DFT results

CaHf2Pd3 in P4/mmm was studied in r²SCAN, where its energy above hull equals 18 meV/atom, its cohesive energy equals 5.20 eV/atom, its states at Fermi level equals 0.62 per eV per atom, its unenhanced Sommerfeld coefficient equals 8.70 mJ/(mol K²), its density equals 10.05 g/cm³ and its formation energy with spin-orbit coupling equals -0.681 eV/atom.
Within r²SCAN, BaCu2Zn2As3 in Cmcm, no. 63 is found to have an energy above hull of 34 meV/atom, a cohesive energy of 3.18 eV/atom, a states at Fermi level of 0.31 per eV per atom, an unenhanced Sommerfeld coefficient of 5.84 mJ/(mol K²) and a density of 6.49 g/cm³.